Compound, Space group, Functional, Calculated E_g^dir [eV]
GaLiSi, No. 216, HSE06 hybrid DFT, 1.832